DFT results

With r2SCAN meta-GGA, we obtain for the 99Ru Mössbauer spectrum of ScRuGa in P-62m, no. 189 a Ru isomer shift relative to Ru metal of -0.33 mm/s, a Ru quadrupole coupling constant of 0.36 mm/s, a principal EFG component Vzz at the Ru site of 4.61 ×10²¹ V/m² and a Ru-site field-gradient asymmetry parameter of 0.20.
Calculations on the 99Ru Mössbauer spectrum of CrMn4Ru in C2, no. 5 with r2SCAN meta-GGA yield a Ru isomer shift relative to Ru metal of -0.28 mm/s, a Ru quadrupole coupling constant of 0.29 mm/s, a principal EFG component Vzz at the Ru site of 3.73 ×10²¹ V/m² and a Ru-site field-gradient asymmetry parameter of 0.50.
With r2SCAN meta-GGA, we obtain for the 99Ru Mössbauer spectrum of MgRuRh6 in P4/mmm a Ru isomer shift relative to Ru metal of -0.08 mm/s, a Ru quadrupole coupling constant of -0.03 mm/s, a principal EFG component Vzz at the Ru site of -0.38 ×10²¹ V/m² and a Ru-site field-gradient asymmetry parameter of 0.00.
With r2SCAN meta-GGA, we obtain for the 99Ru Mössbauer spectrum of RuRh4 in I4/m, no. 87 a Ru isomer shift relative to Ru metal of -0.08 mm/s, a Ru quadrupole coupling constant of 0.02 mm/s, a principal EFG component Vzz at the Ru site of 0.26 ×10²¹ V/m² and a Ru-site field-gradient asymmetry parameter of 0.00.
With r2SCAN meta-GGA, we obtain for the 99Ru Mössbauer spectrum of Ba3SrRu2O9 in P-3m1, no. 164 a Ru isomer shift relative to Ru metal of 0.06 mm/s, a Ru quadrupole coupling constant of -0.07 mm/s, a principal EFG component Vzz at the Ru site of -0.92 ×10²¹ V/m² and a Ru-site field-gradient asymmetry parameter of 0.00.
Calculations on the 99Ru Mössbauer spectrum of CsAg2RuBr8 in P-1, no. 2 with r2SCAN+rVV10 yield a Ru isomer shift relative to Ru metal of -0.45 mm/s, a Ru quadrupole coupling constant of -0.47 mm/s, a principal EFG component Vzz at the Ru site of -6.00 ×10²¹ V/m² and a Ru-site field-gradient asymmetry parameter of 0.56.
With r2SCAN meta-GGA, we obtain for the 99Ru Mössbauer spectrum of YScRuIr in F-43m, no. 216 a Ru isomer shift relative to Ru metal of -0.26 mm/s and a Ru quadrupole coupling constant of 0.00 mm/s.
Calculations on the 99Ru Mössbauer spectrum of Y3RuIr2In2Sn in Amm2, no. 38 with r2SCAN meta-GGA yield a Ru isomer shift relative to Ru metal of -0.40 mm/s, a Ru quadrupole coupling constant of 0.69 mm/s, a principal EFG component Vzz at the Ru site of 8.96 ×10²¹ V/m² and a Ru-site field-gradient asymmetry parameter of 0.16.